## Ba6Bi2Al12O27 in No. 146
r2SCAN results
B/G ratio: 1.90
speed of longitudinal sound waves: 5.65 km/s
shear wave velocity: 3.14 km/s
average speed of sound: 3.50 km/s
TD: 422 K
κ_min: 1.1 W m-1 K-1

## Ag2In2Se3S in C2, (20-1) surface, ending in Se over In, Se and In, from the bulk band edges
r2SCAN+rVV10 results
valence band maximum below the vacuum level: 5.78 eV